MACE-MPA-0 (machine-learned potential) run on Al6MnCa (space group P4/mmm) (remark: doubtful: it relaxed to a cell whose proportions differ from the given one's by over 8%) finished: volume of the conventional unit cell = 154.8 Å³, number of atoms in the cell = 8
r2SCAN+rVV10 run on NaRb2GeAs2 (space group Ibam) finished: volume of the conventional unit cell (Z = 4) = 705.4 Å³